First-principles data

Ca<sub>3</sub>Mn<sub>2</sub>O<sub>6</sub> [I4/mmm] by r2SCAN+U -> electric field gradient V<sub>zz</sub> at Mn -4.33 ×10²¹ V/m², Mn quadrupolar asymmetry parameter η<sub>Q</sub> 0.00, absolute value of the nuclear quadrupole coupling constant of manganese 34.5 MHz, highest Mn NQR frequency 10.4 MHz
CuAg [P-3m1] by optPBE-vdW (remark: doubtful) -> average v<sub>F</sub> 11.72 10⁵ m/s
Na<sub>2</sub>Mn(CO<sub>3</sub>)(SO<sub>4</sub>) [P2<sub>1</sub>/m] by r2SCAN+U -> energy above the convex hull 56 meV atom⁻¹, crystal density 2.66 g cm⁻³
LaAgOSe [P4/nmm] by r2SCAN meta-GGA -> CBM effective mass 0.29 mₑ